When F on Cl's site in AgAuCl4 (space group C2/c) (site 8f at 0.12 0.02 0.41) is calculated with r²SCAN+rVV10 with HSE06 band edges, the ε(+1/0) − E_v is 0.17 eV and the E_c − ε(+1/0) is 1.60 eV.
When monoclinic FeGeNi (space group P21/m) is calculated with DFT-r2SCAN, the plasma frequency is 4.59 eV, the root-mean-square Fermi velocity is 4.96 ×10⁵ m/s, the resistivity–mean free path product (ρλ) is 13.4 ×10⁻¹⁶ Ω m², the lowest Drude plasma frequency is 3.71 eV, the largest intraband plasma frequency is 5.57 eV and the resistivity × MFP along the best axis is 9.41 ×10⁻¹⁶ Ω m².
We ran r²SCAN+rVV10 on HgPtCl5 (space group C2/c) and found that its ε_1 at 633 nm is 4.8 and its absorptive part ε_2 of the complex permittivity for 633 nm light is 0.74.
When monoclinic AcCs3Pu2Te6 (space group C2/m) is calculated with r²SCAN+rVV10, the net magnetic moment μ is 0.0 μB/atom.
When triclinic Br8Ge2NaY (space group P-1) is calculated with r²SCAN+rVV10, the V_zz(Ge) is -7.16 ×10²¹ V/m², the asymmetry parameter of the electric field gradient at Ge is 0.32, the Ge quadrupolar coupling constant C_Q (absolute value) is 33.9 MHz and the maximum germanium nuclear quadrupole resonance (NQR) frequency is 5.61 MHz.
When monoclinic Ca3CuO6Rh (space group C2/c) is calculated with DFT-r2SCAN, the calculated minimum direct band gap is 0.26 eV.
When CsCl-type cesium bromide (space group Pm-3m) is calculated with DFT-HSE06, the elastic stiffness c33 is 28.4 GPa, the elastic stiffness c44 is 5.5 GPa and the elastic stiffness c66 is 5.5 GPa. Experimentally, it has a C44 of 7.5 GPa (single crystal, 293 K, ultrasonic).
We ran DFT-HSE06 on NdZnAsO (space group P4/nmm) and found that its intrinsic charge-carrier density (n_i, 900 K) is 3.8e+15 cm⁻³.
When an Os(0001) [P63/mmc]/Ti2AlC(0001) [P63/mmc] stack is calculated with r²SCAN+rVV10, the W_sep is 5.79 J/m², the shortest interatomic distance across the interface is 2.55 angstrom and the contact potential difference Φ(Os) − Φ(Ti2AlC) is 0.72 eV.
When monoclinic NdRb3S6Tb2 (space group C2/m) is calculated with r²SCAN+rVV10, the number of electrons in occupied 4p states per Rb atom is 6.0, the occupied Rb 4p band centre relative to the VBM is -10.05 eV, the number of electrons in occupied 5d states per Nd atom is 1.8, the number of electrons in occupied 5d states per Tb atom is 1.8, the number of electrons in occupied 3p states per S atom is 4.9 and the occupied S 3p band centre relative to the VBM is -1.33 eV.
When holes in LaCuZnP2 (space group P3m1) is calculated with r²SCAN with spin–orbit coupling (remark: The undoped crystal's own electrons and holes change the coefficient by 10 μV/K or more up to 10¹⁸ per cm³ at 300 K, up to 10¹⁹ at 600 K and up to 10²⁰ at 900 K, and the second set's often at heavier doping and lower temperature too. Those values, of which some even have their sign reversed, hang on the gap, and on giving electrons and holes the same relaxation time. r2SCAN usually makes a gap too narrow. HSE06 gives these bands a gap of 0.48 eV), the maximum PF/τ at room temperature with a Seebeck coefficient of at least 100 μV/K in magnitude is 6.7 ×10¹⁰ W/(m K² s) and the maximum PF/τ at 600 K with a Seebeck coefficient of at least 100 μV/K in magnitude is 25 ×10¹⁰ W/(m K² s).
We ran DFT-r2SCAN on trigonal AgO6PdTe (space group P-31c) and found that its mean atomic spin moment of silver including its induced spin density is 0.99 μ_B.